Computed values

Calculations on AlCuScY in F-43m, #216 with r2SCAN yield an electrons per atom (filled shells, Y 4d) of 2.3, a band centre from the Fermi level (filled shells, Y 4d) of -2.06 eV, an electrons per atom (filled shells, Sc 3d) of 1.7, a band centre from the Fermi level (filled shells, Sc 3d) of -1.66 eV, an electrons per atom (filled shells, Cu 3d) of 9.7 and a band centre from the Fermi level (filled shells, Cu 3d) of -2.96 eV. With r2SCAN, we obtain for Ti5CoAs2 in I4/mcm an electrons per atom (filled shells, Ti 3d) of 3.0, a band centre from the Fermi level (filled shells, Ti 3d) of -1.66 eV, an electrons per atom (filled shells, Co 3d) of 7.8, a band centre from the Fermi level (filled shells, Co 3d) of -2.16 eV, an electrons per atom (filled shells, As 4s) of 1.5 and a band centre from the Fermi level (filled shells, As 4s) of -12.02 eV.